Calculated properties

Within DFT-r2SCAN, HfTi2S [Cmcm] is found to have an incompressibility of 150 GPa.
Within r²SCAN+rVV10, the rubidium magnesium cadmium antimonide RbMg3CdSb3 [Pmm2, orthorhombic] is found to have an incompressibility of 26 GPa.
Within SevenNet-l3i5 (machine-learned potential), Au2In2BiSb [R3m] is found to have an incompressibility of 68 GPa.
Within DFT-r2SCAN, the Fe-Pt-Ga compound FePt6Ga [P4/mmm, tetragonal] is found to have an incompressibility of 244 GPa.
Within r²SCAN+rVV10, Th5Ge4Te [Immm, orthorhombic] is found to have an incompressibility of 92 GPa.
Within DFT-r2SCAN, the yttrium iron boride YFeB2 [Pnma, orthorhombic] is found to have an incompressibility of 134 GPa.
the copper oxide Cu3O4 [P2_1/c, monoclinic] was studied in DFT-r2SCAN, where its incompressibility equals 103 GPa.
Within r²SCAN+U, BaGaCr2O8 [P-3] is found to have an incompressibility of 38 GPa.